Simulation summary

We ran r²SCAN on Al_Si substitutional impurity at the Pt2Si(001)∥Si(001) interface (0.84 x 10^14 cm^-2) (remark: the contact is strongly strained; an idealized interface; this method failed its lab check) and found that its segregation energy (from the interior of Si) is -1.24 eV and its segregation energy (from the interior of Pt2Si) is 0.05 eV.
We ran HSE06 on a chlorine substitutional on oxygen in ε-Ag2V4O11 (atomic position 4i: 0.18, 0, 0.02) and found that its transition level above valence band (+1/0) is 1.48 eV and its transition level below conduction band (+1/0) is 0.41 eV.
When Sr2Pt3LiBi4 [P-4m2] is calculated with PBEsol, the density of states within about 0.2 eV of the Fermi level is 0.388 states/eV per atom.
When AgIn2PSe2 [I-4m2] is calculated with WC, the lowest optical phonon at the zone centre (negative if imaginary) is 30.01 cm⁻¹.
We ran r2SCAN+SOC on CB electrons in TlScSe2 [R-3m] (remark: The undoped crystal's own electrons and holes change the coefficient by 10 μV/K or more up to 10¹⁸ per cm³ at 600 K and up to 10¹⁹ at 900 K, and the second set's often at heavier doping and lower temperature too. Those values, of which some even have their sign reversed, hang on the gap, and on giving electrons and holes the same relaxation time. r2SCAN usually makes a gap too narrow. HSE06 gives these bands a gap of 0.88 eV) and found that its Seebeck coefficient at 900 K (doping 1e+18 per cm³) is 139 μV/K, its Seebeck coefficient at 900 K (doping 1e+19 per cm³) is -490 μV/K, its Seebeck coefficient at 900 K (doping 1e+20 per cm³) is -409 μV/K and its Seebeck coefficient at 900 K (doping 1e+21 per cm³) is -218 μV/K.
When K2MgRh2O6 [R-3] is calculated with r²SCAN, the resistivity times mean free path along worst axis is 992 ×10⁻¹⁶ Ω m² and the spin polarisation of current is -100 %.
We ran HSE06 on an Y3Si5ON9(010) slab [Pbcm] (top layer SiO (out of SiON2), then 2 N, from the bulk band edges) and found that its surface ionization energy is 6.34 eV.
We ran r²SCAN on Ca3Tl5 [Cmcm] and found that its electrons per atom (filled shells, Tl 6s) is 1.6, its band centre from the Fermi level (filled shells, Tl 6s) is -6.41 eV, its electrons per atom (filled shells, Tl 6p) is 2.3 and its band centre from the Fermi level (filled shells, Tl 6p) is -2.10 eV.